DFT results

- Sr4In4AsP3 (space group Pm, no. 6): PET-OMAD-S (machine-learned potential) unit-cell volume 327.2 Å³, number of formula units Z 1
- mercuric chloride (space group Cmce, no. 64): rev-vdW-DF2 unit-cell volume 342.2 Å³, number of formula units Z 4
- GeSn2SiO8 (space group P3, no. 143): PBE unit cell volume 246.1 Å³, number of formula units Z 1
- In5P2As3 (space group R3m, no. 160): RPBE cell volume V (hexagonal axes) 891.1 Å³, number of formula units Z 3
- benitoite-type BaTiSi3O9: B3LYP unit cell volume (Z = 2) 382.8 Å³
- HfRh2Pt8 (space group C2/m, no. 12): r2SCAN unit cell volume (22 atoms) 338.4 Å³
- EuPd2Si2 (space group P4/nmm, no. 129): MS-B86bl unit cell volume 177.2 Å³, number of formula units Z 2, volume per atom 17.72 Å³
- Na2Ga2SeTe3 (space group C2, no. 5): HSE06 unit cell volume 514.6 Å³, number of atoms in the cell 16
- Rb4Br3I (space group Cmmm, no. 65): AM05 unit-cell volume 718.4 Å³, number of formula units Z 2, volume per atom 44.90 Å³
- NbRh8 (space group I4/mmm): MACE-MPA-0 (machine-learned potential) cell volume (Z = 2) 261.8 Å³, volume per atom 14.55 Å³
- Ni2ZnGe3 (space group P-4m2): r2SCAN unit cell volume (6 atoms) 89.16 Å³
- SnSi9 (space group R3m): PBE volume of the conventional unit cell (hexagonal axes, 30 atoms) 653.1 Å³
- Mg2SbI (space group Cmcm): r²SCAN+rVV10 unit cell volume (Z = 4) 517.8 Å³
- La2TeO6 (space group P212121): r2SCAN unit cell volume 544.7 Å³, number of atoms in the cell 36, volume per atom 15.13 Å³
- Rb2CsIrCl6 (space group I4/m): SCAN0 volume of the conventional unit cell (Z = 2) 639.8 Å³
- SnReS4 (space group P-6m2, no. 187): vdW-DF-C09 cell volume V (6 atoms) 116.2 Å³, volume per atom 19.37 Å³
- hexagonal manganese arsenide: PBEsol cell volume V (4 atoms) 58.88 Å³
- CuHgGaI6 (space group C2, no. 5): r²SCAN+rVV10 cell volume V 1497 Å³, number of atoms in the cell 36
- L12 Ni3Fe (space group Pm-3m): PBEsol cell volume V 42.44 Å³, number of formula units Z 1
- GaV4N3 (space group P63/mmc): r2SCAN unit cell volume (Z = 2) 157.4 Å³
- K2Fe2O3 (space group I213): PBE+U unit cell volume (28 atoms) 588.6 Å³, volume per atom 21.02 Å³
- Rb2TiSe3 (space group Cmcm, no. 63): r²SCAN+rVV10 conventional cell volume (Z = 4) 754.6 Å³
- TaVGe4 (space group C2/m, no. 12): r2SCAN cell volume V (12 atoms) 184.0 Å³, volume per atom 15.33 Å³
- NpRu2Ge2 (space group I4/mmm, no. 139): LDA volume of the conventional unit cell (Z = 2) 167.6 Å³, volume per atom 16.76 Å³
- Li2NbAsO6 (space group R3): PBE unit cell volume (hexagonal axes) 325.3 Å³, number of formula units Z 3
- TaCoNiAl5 (space group Pmm2): HSE06 unit cell volume (Z = 1) 110.6 Å³, volume per atom 13.83 Å³
- RbMgIrCl6 (space group P312, no. 149): r2SCAN cell volume V 254.3 Å³, number of atoms in the cell 9, volume per atom 28.25 Å³
- Ag2Ni3Mn3FePt(AsO4)2(PO4)4 (space group P1): r²SCAN+U unit-cell volume (Z = 1) 463.2 Å³
- kappa-phase Hf9W4B: r2SCAN conventional cell volume 539.8 Å³, number of formula units Z 2
- half-Heusler NiMnSb (space group F-43m, no. 216): PBE unit-cell volume (Z = 4) 206.4 Å³
- Pb5S2I6 (space group C2/m, no. 12): HSEsol unit-cell volume (Z = 2) 916.8 Å³, volume per atom 35.26 Å³
- CaThI6 (space group C2/m, no. 12): rVV10 conventional cell volume 703.2 Å³, number of atoms in the cell 16